Computed values

Q: What does PBE0 give for BCaLiN₂ [I4̄m2]?
A: The conventional cell volume is 161.9 Å³ and the number of formula units Z is 2.

Q: What does SevenNet-0 (machine-learned potential) give for Cu₄KNb₂S₈Tl [Pm]?
A: The unit cell volume (Z = 1) is 391.9 Å³.

Q: What does r2SCAN give for GaS₃Sc₄ [I4/mmm]?
A: The unit cell volume (16 atoms) is 297.4 Å³.

Task: estimate the HSE06 result for thortveitite-type scandium pyrogermanate.
Answer: unit cell volume 274.9 Å³ and number of atoms in the cell 22

Q: What does MACE-MPA-0 (machine-learned potential) give for K₂N₄TiW [I4̄]?
A: The cell volume is 287.8 Å³ and the number of formula units Z is 2.

Q: What does MACE-MPA-0 (machine-learned potential) give for SeTiY [P4/nmm]?
A: The unit cell volume is 136.1 Å³ and the number of formula units Z is 2.

Task: estimate the r2SCAN result for Cs₂In₂O₁₆Te₆ [P1̄].
Answer: volume of the unit cell (26 atoms) 478.9 Å³

Task: estimate the AM05 result for Al₄Co₂Rh [R3̄m].
Answer: volume of the unit cell (hexagonal axes) 277.7 Å³ and number of atoms in the cell 21

Task: estimate the revTPSS result for PtSTe [F4̄3m].
Answer: conventional cell volume 1195 Å³ and number of formula units Z 16

Task: estimate the PBEsol result for Hf4CrCN4 [R3m].
Answer: volume of the conventional unit cell (hexagonal axes) 327.2 Å³, number of formula units Z 3 and volume per atom 10.91 Å³

Task: estimate the r2SCAN result for chalcopyrite copper gallium telluride.
Answer: volume of the unit cell (16 atoms) 437.0 Å³

Q: What does r2SCAN give for Al₁₃Ni₃ [R3c]?
A: The unit cell volume (hexagonal axes, Z = 6) is 1410 Å³.

Task: estimate the LDA result for CdGe₂ [R3̄m].
Answer: volume of the unit cell (hexagonal axes, Z = 3) 189.8 Å³

Task: estimate the PET-MAD-S 1.6 (machine-learned potential) result for aluminum oxide [Pnma] (remark: doubtful: a label or description may not fit the structure that was computed).
Answer: cell volume 211.6 Å³, number of formula units Z 4 and volume per atom 10.58 Å³

Q: What does r2SCAN give for Ag₂GaInSr [Imm2]?
A: The unit-cell volume is 236.1 Å³ and the number of atoms in the cell is 10.

Task: estimate the r2SCAN result for bcc indium.
Answer: volume of the unit cell (2 atoms) 53.52 Å³

Q: What does rev-vdW-DF2 give for zirconium trisulfide [Cmcm]?
A: The cell volume V (Z = 4) is 337.7 Å³.

Q: What does r2SCAN give for LiO₂RbZn [I4̄m2]?
A: The unit cell volume (Z = 2) is 139.9 Å³.

Task: estimate the PBEsol result for InMgY₂ [Fm3̄m].
Answer: unit-cell volume 409.2 Å³ and number of atoms in the cell 16

Task: estimate the r2SCAN result for HfP₃Y₂ [I4/mmm].
Answer: cell volume 251.3 Å³ and number of formula units Z 2

Q: What does r2SCAN+rVV10 give for O₆ReTa [C2/m]?
A: The cell volume is 207.8 Å³ and the number of formula units Z is 2.

Q: What does r2SCAN give for O₉Pr₂Ti₃ [Imma]?
A: The volume of the conventional unit cell is 693.3 Å³ and the number of formula units Z is 4.

Q: What does LDA give for Cd₂Mg₂Se₅Zn [R3m]?
A: The unit cell volume (hexagonal axes) is 773.2 Å³ and the number of formula units Z is 3.

Task: estimate the HSE06 result for PdNiAuIn [P-1].
Answer: conventional cell volume 62.30 Å³ and number of formula units Z 1